compound, symmetry, method, result
Ir₄Cu₃Ge₂, "P3̄m1, trigonal", DFT-r2SCAN, unit cell volume (Z = 1) 119.3 Å³
Zn₁₇La₂, "R3̄m, rhombohedral", DFT-PBE, unit cell volume (hexagonal axes) 965.2 Å³; number of atoms in the cell 57
Hg₃NCl₃, "Pm, monoclinic", DFT-r2SCAN, unit cell volume 175.5 Å³; number of formula units Z 1
YLiTe₂, "R3̄m, rhombohedral", r2SCAN+rVV10, unit cell volume (hexagonal axes) 342.1 Å³; number of atoms in the cell 12